DFT results

At the mBEEF level, Co4As4Te3Se in R3 shows a theoretical smallest direct gap of 0.850 eV.
At the r2SCAN+rVV10 shifted to the HSE06 gap level, HgH2SCl2 in Cmc21 shows an onset of direct absorption at 1 per μm of 3.85 eV, a theoretical onset above band gap of 0.28 eV, an onset of direct absorption at 10 per μm of 4.30 eV, a direct absorption at 589 nm of 0.00 per μm and an efficiency of an ideal solar cell 0.5 μm thick by direct absorption of 0.1 %.
According to DFT-r2SCAN, Mg2ZnF6 in P-3m1 has a mean Bader charge (Mg) of 1.79 e, a mean Bader charge (Zn) of 1.53 e and a mean Bader charge (F) of -0.85 e.
At the DFT-r2SCAN level, Ti4FeN2 in Cmcm shows a unscreened plasma energy of free electrons of 3.02 eV, a least unscreened plasma energy over polarisations of 2.55 eV, a lowest plasmon of 12.95 eV, a sunlight absorbed by an opaque piece of 45 %, a daylight through a 10 nm film of 21 % and a width of hyperbolic range of 0.00 eV.